Computed values

PBE gives LiZn2Ga in Fm-3m a magnetic moment per formula unit of 0.00 μB.
revTPSS predicts that terbium manganite (TbMnO3) in Pnma (remark: in its own antiferromagnetic order; 4f moments left out) has a magnetic moment per formula unit of 0.00 μB.
r2SCAN+rVV10 gives Y3Ge2 in P4/mbm (remark: the magnetic order is undecided) a magnetic moment per formula unit of 0.64 μB.
r2SCAN+rVV10 predicts that GaAlGe2TeSe in R3m has a magnetic moment per formula unit of 0.00 μB.
r²SCAN gives TiVP in Pnma a magnetic moment per formula unit of 0.00 μB.
OFR2 predicts that UAuP2 in I4/mmm (remark: doubtful; another spin order may be lower) has a magnetic moment per formula unit of 1.32 μB.
r2SCAN+rVV10 gives Ca3FeCu2O6 in C2/m (remark: another spin order may be lower) a magnetic moment per formula unit of 3.52 μB.
r2SCAN+D4 predicts that MoAs2Te2 in P3m1 has a magnetic moment per formula unit of 0.00 μB.
r2SCAN+U predicts that Tl2Cu3RhF12 in C2/m has a magnetic moment per formula unit of 0.00 μB.
r²SCAN predicts that aluminum vanadate (AlVO4) in P-1 has a magnetic moment per formula unit of 0.00 μB.
PBEsol gives rock-salt PbTe in Fm-3m a magnetic moment per formula unit of 0.00 μB.
r²SCAN gives Be2NH in Pna21 a magnetic moment per formula unit of 0.00 μB.
r2SCAN+rVV10 predicts that PtRh2Se5 in C2/m has a magnetic moment per formula unit of 0.00 μB.
r²SCAN gives CoCu2Al2 in I4mm (remark: another spin order may be lower) a magnetic moment per formula unit of 0.77 μB.
r²SCAN gives Fe3Cr5S12 in P3 a magnetic moment per formula unit of 4.0 μB.
r²SCAN predicts that ZrPtAu in Pnma has a magnetic moment per formula unit of 0.00 μB.
r²SCAN gives Tl2ZnSnTe4 in I-42m a magnetic moment per formula unit of 0.00 μB.
r²SCAN gives W2AlB2 in P4/mbm a magnetic moment per formula unit of 0.00 μB.
LDA predicts that AgInCr4Se8 in F-43m has a magnetic moment per formula unit of 11.90 μB.
PBEsol gives RbNa2NiO2 in I4/mmm (remark: other calculations of this phase find no net moment) a magnetic moment per formula unit of 1.00 μB.
r²SCAN gives KAlBi in P21/c a magnetic moment per formula unit of 0.00 μB.
PBE+U gives AgNiSnO4 in Imma (remark: another spin order may be lower) a magnetic moment per formula unit of 1.00 μB.
r2SCAN+rVV10 predicts that Ti3Te2 in I4/mmm has a magnetic moment per formula unit of 0.00 μB.
r2SCAN+rVV10 predicts that Zr2HTe in P4/nmm has a magnetic moment per formula unit of 0.00 μB.
r2SCAN+U predicts that Na2GaMoO4 in R-3m has a magnetic moment per formula unit of 0.00 μB.
PBEsol gives FeAlO3 in R32 (remark: not the ground state) a magnetic moment per formula unit of 4.57 μB.
r²SCAN gives HfVGe2 in P4/mmm (remark: not the ground state) a magnetic moment per formula unit of 1.24 μB.
r²SCAN gives NiSc4BN4 in P4/nmm a magnetic moment per formula unit of 0.00 μB.
r²SCAN predicts that La6WO12 in R-3 has a magnetic moment per formula unit of 0.00 μB.
r2SCAN+U gives Sr2CrWO6 in C2/m a magnetic moment per formula unit of 0.00 μB.
r2SCAN-L gives MnCo2Fe3 in P-3m1 a magnetic moment per formula unit of 12.82 μB.
r²SCAN gives Ti3WC4 in I4/mmm a magnetic moment per formula unit of 0.00 μB.